r²SCAN run on Ag4Au5Zn [P2/m] finished: unit cell volume (10 atoms) = 170.7 Å³
r2SCAN+rVV10 run on RbAg3Te2 [C2/m] finished: unit cell volume (Z = 4) = 673.7 Å³
r2SCAN+D3(BJ) run on Hf2ZrSnS8 [P1] finished: conventional cell volume = 544.4 Å³, number of atoms in the cell = 24, volume per atom = 22.68 Å³
r²SCAN run on Zr2CoRu [Fm-3m] finished: volume of the unit cell (Z = 4) = 272.3 Å³
r²SCAN run on ScTaO4 (scandium tantalate) [Cmmm] finished: volume of the conventional unit cell (12 atoms) = 142.5 Å³
r²SCAN run on NiSn [Pm-3m] finished: conventional cell volume = 31.70 Å³, number of atoms in the cell = 2, volume per atom = 15.85 Å³
PBEsol+U run on Ti2B [R-3m] finished: unit cell volume (hexagonal axes, 9 atoms) = 124.4 Å³
r2SCAN+D3(BJ)-ATM run on Cd3Zn2Te4Se [Cm] finished: cell volume (20 atoms) = 612.4 Å³, volume per atom = 30.62 Å³